Simulation summary

Q: What does r2SCAN with HSE06 band edges give for Nb(Zr) in K₂Zr(BO₃)₂ (space group R3̄m, No. 166)?
A: The unpaired electron number in the q = +1 state is 0.00, the unpaired electron number in the q = 0 state is 1 and the unpaired electron number in the q = -1 state is 2.

Q: What does r2SCAN with HSE06 band edges give for Oᵢ in Ba₃In₂O₆ (space group I4/mmm, No. 139) (remark: further charges may be stable)?
A: The unpaired electron number in the q = 0 state is 0.00, the unpaired electron number in the q = -1 state is 1 and the unpaired electron number in the q = -2 state is 0.00.

Task: estimate the r2SCAN+rVV10 with HSE06 band edges result for N(O) in C₇H₇LiO₄ (space group P2₁/c, No. 14) (on the 4e position, fractional coordinates 0.24, 0.05, 0.25).
Answer: unpaired electron number in the q = +1 state 0.00, unpaired electron number in the q = 0 state 1 and unpaired electron number in the q = -1 state 0.00

Q: What does r2SCAN with HSE06 band edges give for O(As) in FeSi₄As₄ (space group P1, No. 1) (on the 1a site, fractional coordinates 0.76, 0.66, 0.57)?
A: The unpaired electron number in the q = +1 state is 0.00, the unpaired electron number in the q = 0 state is 1 and the unpaired electron number in the q = -1 state is 0.00.

Q: What does r2SCAN with HSE06 band edges give for Oᵢ in NaLi₃SiO₄ (space group I4₁/a, No. 88)?
A: The unpaired electron number in the q = +1 state is 1, the unpaired electron number in the q = 0 state is 0.00, the unpaired electron number in the q = -1 state is 1 and the unpaired electron number in the q = -2 state is 0.00.

Q: What does r2SCAN with HSE06 band edges give for v(Ga) in MgGa₂GeN₄ (space group I4̄2m, No. 121)?
A: The unpaired electron number in the q = -2 state is 1 and the unpaired electron number in the q = -3 state is 0.00.

Task: estimate the r2SCAN+rVV10 with HSE06 band edges result for N(Se) in BiSe₂ (space group C2/m, No. 12) (4i position, fractional coordinates 0.42, 0, 0.04).
Answer: unpaired electron number in the q = +3 state 0.00, unpaired electron number in the q = +2 state 1, unpaired electron number in the q = +1 state 0.00, unpaired electron number in the q = 0 state 1 and unpaired electron number in the q = -1 state 0.00

Task: estimate the r2SCAN with HSE06 band edges result for Bi on Ag's site in AgBiSCl2 (space group Cmcm) (remark: further charges may be stable).
Answer: unpaired electron number in the q = +2 state 0.00 and unpaired electron number in the q = +1 state 1

Task: estimate the r2SCAN with HSE06 band edges result for F(O) in ScInO₃ (space group R3̄, No. 148).
Answer: unpaired electron number in the q = +1 state 0.00, unpaired electron number in the q = 0 state 1 and unpaired electron number in the q = -1 state 0.00

Q: What does r2SCAN with HSE06 band edges give for v(O) in Mg₅ZnO₆ (space group C2/m, No. 12) (Wyckoff position 8j (0.25, 0.17, 0.25)) (remark: further charges may be stable)?
A: The unpaired electron number in the q = +2 state is 0.00, the unpaired electron number in the q = +1 state is 1 and the unpaired electron number in the q = 0 state is 0.00.

Task: estimate the r2SCAN with HSE06 band edges result for Mg(Al) in ordered In₀.₁₂₅Al₀.₈₇₅N (space group Cm, No. 8) (on the 2a site, fractional coordinates 0.09, 0, 0.67) (remark: further charges may be stable).
Answer: unpaired electron number in the q = 0 state 1 and unpaired electron number in the q = -1 state 0.00

Task: estimate the r2SCAN with HSE06 band edges result for B(Si) in Ca₃Al₂Si₃O₁₂ garnet (remark: further charges may be stable).
Answer: unpaired electron number in the q = 0 state 1 and unpaired electron number in the q = -1 state 0.00